{"compound": "rhombohedral O12ReTm6", "space_group": "R-3", "method": "r2SCAN meta-GGA", "elongation of the Wulff shape": 1, "flatness of the equilibrium crystal habit": 1.14, "largest {hkl} Wulff area fraction [%]": 64, "Wulff-shape surface energy Σγ_hkl A_hkl/ΣA_hkl [J m⁻²]": 1.09, "E_form (5 nm NP) [eV atom⁻¹]": -3.451, "Wulff shape sphericity Ψ": 0.86}
{"compound": "trigonal Ga2InN3", "space_group": "P3m1", "method": "DFT (PBEsol)", "V/N [Å3/atom]": 13}
{"compound": "orthorhombic Br2I2In3Tl", "space_group": "Pmm2", "method": "r2SCAN+rVV10", "formation energy per atom [eV atom⁻¹]": -0.7}
{"compound": "tetragonal silver tungsten sulfide (Ag2WS4)", "space_group": "I-42m", "method": "r2SCAN+rVV10", "electron DOS mass [mₑ]": 2.88, "minimum directional electron effective mass [mₑ]": 1.33, "electron effective mass in the heaviest direction [mₑ]": 2.65, "energy separation to the next conduction band at the CBM [eV]": 0.02, "valence-band DOS effective mass [mₑ]": 3.32, "minimum eigenvalue of the hole effective-mass tensor [mₑ]": 0.78}
{"compound": "YBiBr6", "space_group": "R3", "system": "temperature: 300, bands: hse06, carriers: holes, doping: 19", "method": "strained cells' levels (r2SCAN, without spin-orbit coupling)", "hole deformation potential [eV]": 1.0}
{"compound": "tetragonal Lu2O8PV", "space_group": "I-4m2", "method": "DFT-LDA", "effective mass of electrons [mₑ]": 1.61}
{"compound": "AgSc2AsTe2", "space_group": "P-3m1", "method": "r2SCAN meta-GGA", "formation energy per atom [eV atom⁻¹]": -1.1}
{"compound": "TiRu2Ga", "space_group": "P4/mmm", "method": "PET-OMat-S (machine-learned potential)", "modulus of rigidity (Hill average) [GPa]": 89.17, "Hill Young's modulus EH [GPa]": 233.1, "second-order elastic constant C11 [GPa]": 299.6, "second-order elastic constant C12 [GPa]": 163.8, "second-order elastic constant C13 [GPa]": 140.3, "second-order elastic constant C33 [GPa]": 326.9}
{"compound": "cubic Na8O3S", "space_group": "Pm-3m", "method": "DFT (PBE)", "modulus of rigidity (Hill average) [GPa]": 22.38, "Hill Young's modulus EH [GPa]": 56.27, "maximum zone-centre vibrational frequency of the computational cell [cm^-1]": 319.5, "formation energy referenced to the Fm-3m phases of Na2O and Na2S [meV/atom]": 58.39, "νH": 0.257, "isotropic aggregate VP [km/s]": 5.612}
{"compound": "hexagonal AuGaLa", "space_group": "P63/mmc", "method": "r2SCAN+D3(BJ)-ATM", "lowest optical phonon frequency at Γ (imaginary shown as negative) [cm^-1]": 63.91}
{"compound": "monoclinic sodium tetrafluoroaluminate (NaAlF4)", "space_group": "C2", "method": "r2SCAN meta-GGA", "crystal density [g/cm3]": 2.58, "atomisation energy per atom [eV atom⁻¹]": 4.95}
{"compound": "Cs4BaU3O12", "space_group": "R-3m", "method": "r2SCAN meta-GGA", "net magnetic moment μ [Bohr magnetons per atom]": 0.0}